First-principles data

TiCr3Al2 [P4/mmm]
functional: PBEsol
formation energy: 0.0 eV atom⁻¹

AgGaHg2S2Se2 [Cm, #8]
functional: Boltzmann equation in r²SCAN+rVV10
mean relative phonon linewidth at room temperature (BTE, r2SCAN): 9.43 %

VCrCl4I2 [C2/m]
functional: rVV10
remark: not the ground state
formation energy: -1.2 eV atom⁻¹

4H-SnS2 [P63mc], Al on Sn's site
functional: DD-RSH-CAM
remark: further charges may be stable
(+1/-1) defect level above the top of the valence band: 0.89 eV
(+1/-1) defect level below the bottom of the conduction band: 1.64 eV

calcium magnesium nitride (CaMg2N2) [P-3m1, #164], interstitial magnesium
functional: HSE06
remark: further charges may be stable
(+2/+1) defect level above the top of the valence band: 3.19 eV
(+2/+1) defect level below the bottom of the conduction band: 0.06 eV
(+1/0) defect level above the top of the valence band: 3.24 eV
donor ionization energy (+1/0): 0.01 eV

BaMoO6P [P312, #149]
functional: PBEsol
remark: not the ground state
second-order elastic constant C44: 35.52 GPa
largest local spin magnetic moment μ_spin: 0.560 μB
ν (Hill average): 0.330
v_L (polycrystal): 5.946 km/s
transverse sound velocity v_t of the polycrystalline aggregate: 2.995 km/s
Debye temperature from elastic constants: 419.9 K

Cl2Cs2F2Ge [Pnma, #62], (010) slab
functional: r²SCAN+rVV10
surface energy σ: 0.1 J/m²

Cs2TaF2Br4 [C2/m], (110) surface, 18.3 Å film
functional: WC
theoretical energy gap: 0.0 eV

C16H28Cl2Pt [P-1, #2]
functional: r²SCAN+rVV10
V_zz at the Cl nucleus: 22.9 ×10²¹ V/m²
(V_xx − V_yy)/V_zz at the Cl site: 0.05
Cl quadrupolar coupling constant C_Q (absolute value): 45.2 MHz
highest pure quadrupole resonance frequency of chlorine: 22.6 MHz

intermetallic MnCu4Au [Pmmm, #47]
functional: r2SCAN
total magnetic moment per atom: 0.0 μ_B/atom

SiTe3 [Pnma, #62], (001) slab, outermost layer 2 Te (out of SiTe3), subsurface SiTe (out of SiTe3) and SiTe3
functional: r²SCAN+rVV10
vertical relaxation of surface tellurium (negative towards the centre of the slab): 0.51 Å

C13H15NOS2 [P21, #4]
functional: HSE06
theoretical direct band gap: 3.88 eV
theoretical E_g^SOC: 3.84 eV